Computed values

- BiKRb₂Br₆ (space group P2₁/c): r²SCAN+rVV10 formation energy -1.55 eV/atom
- CaVₓRh₁₋ₓO₃ (x = 0.5) (space group Pnma), random mixed crystal: r²SCAN+U formation energy -2.50 eV/atom
- TaMoCo5Ni (space group P4/mmm): DFT-PBEsol formation energy -0.18 eV/atom
- RbCeZnTe3 (space group Cmcm): r²SCAN+rVV10 formation energy -1.28 eV/atom
- Zn₃MgCd₂Se₆ (space group P1): DFT (r2SCAN) formation energy -0.91 eV/atom
- V₂CaCs₂O₇ (space group P2₁/c): r²SCAN+U formation energy -2.66 eV/atom
- Sn₃PtPd₄Ba₂ (space group P-4m2): DFT (r2SCAN) formation energy -0.66 eV/atom
- Ga4AlN2As3 (space group R3m): DFT-PBEsol formation energy -0.21 eV/atom
- WCrMn2Fe2Al2 (space group P-4m2): DFT (r2SCAN) formation energy -0.06 eV/atom
- Y2Sn3 (space group P-1): DFT (r2SCAN) formation energy -0.69 eV/atom
- RuMnTaHf (space group P4mm): DFT (r2SCAN) formation energy -0.41 eV/atom
- CuLi₆B₄O₁₀ (space group P-1): DFT (r2SCAN) formation energy -2.33 eV/atom
- PdIr₃Ca₂As₄ (space group P-4m2): DFT (r2SCAN) formation energy -0.69 eV/atom
- zircon-type yttrium arsenate: DFT (r2SCAN) formation energy -2.66 eV/atom
- GaAu₆Mn₂ (space group P4₂/mnm): DFT (r2SCAN) formation energy -0.22 eV/atom
- BaAu3B2 (space group P6/mmm): TM (remark: doubtful: it includes the strain energy of another functional's geometry) formation energy 0.20 eV/atom